* Ni4YB2 in P4_2/mnm: DFT-r2SCAN Y-site Vzz -4.03 ×10²¹ V/m², quadrupole asymmetry parameter for yttrium 0.19, Ni-site Vzz -1.65 ×10²¹ V/m², quadrupole asymmetry parameter for nickel 0.17, abs(CQ) for Ni 6.47 MHz, highest Ni NQR frequency 3.25 MHz
* BaCaGa2Al2 in P-3m1: DFT-r2SCAN shear modulus 31.3 GPa, elastic modulus 75.6 GPa, Poisson's coefficient ν 0.21, density 3.86 g/cm^3, bulk modulus 40.2 GPa, universal anisotropy index A^U 0.68
* L10 ZnPd: DFT-r2SCAN imaginary part of the dielectric constant due to interband transitions at 0.5 eV 33, imaginary part of the dielectric constant due to interband transitions at 0.75 eV 18, imaginary part of the dielectric constant due to interband transitions at 1 eV 11, imaginary part of the dielectric constant due to interband transitions at 1.25 eV 8.2, imaginary part of the dielectric constant due to interband transitions at 1.5 eV 7.4, imaginary part of the dielectric constant due to interband transitions at 2 eV 7.9
* Rh2PdCdO6 in Cmmm: DFT-r2SCAN Cd-site Vzz -8.08 ×10²¹ V/m², quadrupole asymmetry parameter for cadmium 0.30, Rh-site Vzz -6.22 ×10²¹ V/m², quadrupole asymmetry parameter for rhodium 0.51
* NbMnLaBaO6 in P1: r²SCAN+U VB1–VB2 splitting in the spin channel of the VBM 0.10 eV
* PtSi3P4 in I-42m: Meep, on r²SCAN with the gap of HSE06 wire-grid polarizer extinction ratio at 365 nm 46.0 dB, WGP transmittance at 365 nm 61 %
* KNa2Bi in Fm-3m: r²SCAN + SOC spin splitting ΔEVB 0.00 meV, valence-band spin-splitting constant 0.00 eV Å, spin splitting of the conduction band 0.00 meV, spin-splitting coefficient αCB 0.00 eV Å
* Ir6YCaB4 in Pmmm: DFT-r2SCAN elastic stiffness constant C11 452 GPa, elastic stiffness constant C12 154 GPa, elastic stiffness constant C13 155 GPa, elastic stiffness constant C22 442 GPa, elastic stiffness constant C23 156 GPa, elastic stiffness constant C33 442 GPa
* aragonite-type LaBO3(100)/trigonal SiO2(10-10): r²SCAN+rVV10 with HSE06 band edges VBM of LaBO3 relative to SiO2 1.13 eV, CBM of LaBO3 relative to SiO2 0.00224 eV
* Ca3IrAl3Si2 in P-62m: DFT-r2SCAN bulk resistivity at room temperature 54.6 uOhm cm
* Sn8CoY4 in Pmm2: DFT-r2SCAN (remark: metallic, and in good metals electrons carry most of the heat) bulk modulus divided by modulus of rigidity 1.70, longitudinal sound velocity 4.11 km/s, shear-wave speed cs 2.36 km/s, mean sound velocity vm 2.62 km/s, TD 267 K, minimum lattice thermal conductivity 0.58 W/(m K)
* NiSb2F8 in C2/c: r²SCAN+U bulk modulus divided by modulus of rigidity 1.84, longitudinal sound velocity 2.63 km/s, shear-wave speed cs 1.47 km/s, mean sound velocity vm 1.64 km/s, TD 189 K, minimum lattice thermal conductivity 0.47 W/(m K)
* 2H delafossite silver aluminate, hole carriers: PBEsol on HSE06 bands a-axis conductivity mass at 300 K 2.5 m_e, inertial (conductivity) effective mass parallel to c at 300 K 3.1 m_e
* Cu2SrS2(100) surface in Pnma, top layer S, then 2 Sr, from the bulk band edges: DFT-HSE06 surface electron affinity χ 2.18 eV
* NaFeF6 in R-3: RS-DDH maximum local spin moment 2.803 μB
* WNbTa4 in C2/m, biaxial ε∥ = +0.8%, (010) plane: DFT-PBEsol softest optical mode frequency at q = 0 (negative if unstable) 107.8 1/cm
* tristrontium tungstate in R-3, La-for-Sr substitution: DFT-HSE06 (remark: further charges may be stable) (+1/0) CTL above the VBM 4.08 eV, (+1/0) CTL below the CBM 0.65 eV
* AlPd2Pt in P4/mmm, in the PtPd2In lattice: DFT-r2SCAN B0 118 GPa
* bassanite (Ca2(SO4)2·H2O) in C2: DFT-r2SCAN electron band mass 0.59 m_e
* SnBi2AgS5 in Cmc2_1: r²SCAN+rVV10 tin 5s band centre (filled states only, Fermi level at zero) -6.82 eV, number of electrons in occupied 5p states per Sn atom 1.9, number of electrons in occupied 3p states per S atom 4.7, sulfur 3p band centre (filled states only, Fermi level at zero) -3.32 eV
* VAl2GaO6 in R3: r²SCAN+U effective mass of electrons in the (001) plane 18 m_e
* film of cubic TaIr3(110) on C-type Pr2O3(110): r²SCAN+rVV10 minimum distance across the interface d_min 1.91 Å, interface dipole 2.36 eV
* RhBaKH6 in F-43m: DFT-r2SCAN B0 32 GPa
* cubic scandium oxide, complex of H at an interstitial site and a N-for-O substitution: DFT-HSE06 (remark: shallow levels aren't counted) q_min (most negative stable charge) -2 e